Crystal; Space group; Theory; Result
Fe2TiO4; C2/c, #15; r²SCAN+U; "C44 59.7 GPa; C55 85.9 GPa; C66 77.9 GPa; C15 24.5 GPa; C25 -10.6 GPa; C35 23.2 GPa"
Y3Cu2In; P4/mmm; r²SCAN; "C11 109 GPa; C12 42.3 GPa; C13 55.9 GPa; C33 105 GPa; C44 41.2 GPa; C66 37.2 GPa"
MgWPd6; P4/mmm, #123; r²SCAN; "C11 270 GPa; C12 144 GPa; C13 138 GPa; C33 251 GPa; C44 104 GPa; C66 115 GPa"
Y5NiAu4; P4/mmm, #123; r²SCAN; "C11 141 GPa; C12 65.4 GPa; C13 72.7 GPa; C33 139 GPa; C44 30.4 GPa; C66 33.5 GPa"
BeAl2SiN4; I-42m, #121; r²SCAN; "C11 333 GPa; C12 155 GPa; C13 161 GPa; C33 359 GPa; C44 210 GPa; C66 203 GPa"
HfVO4; P2/c, #13; r²SCAN+U; "C11 470 GPa; C12 151 GPa; C13 162 GPa; C22 324 GPa; C23 189 GPa; C33 434 GPa"
NiSeO4; C2/c; r²SCAN+U; "C11 84.5 GPa; C12 14.3 GPa; C13 12.0 GPa; C22 41.9 GPa; C23 18.1 GPa; C33 27.9 GPa"
Ba2LuInSe5; Cmc2_1, #36; r²SCAN+rVV10; "C44 20.8 GPa; C55 33.9 GPa; C66 26.2 GPa"
Sn2GeS4; P2_1/c, #14; r²SCAN+rVV10; "C44 14.9 GPa; C55 12.1 GPa; C66 14.6 GPa; C15 -0.3 GPa; C25 0.2 GPa; C35 -4.5 GPa"
ScNi2P2; P-3m1, #164; r²SCAN; "C11 213 GPa; C12 87.8 GPa; C13 113 GPa; C33 200 GPa; C44 63.8 GPa; C14 15.1 GPa"
Cu2MnSnSe2S2; C2; r²SCAN; "C11 96.2 GPa; C12 56.4 GPa; C13 44.9 GPa; C22 84.3 GPa; C23 58.1 GPa; C33 95.7 GPa"
Zn3(BO3)(PO4); Cm, #8; r²SCAN; C46 10.8 GPa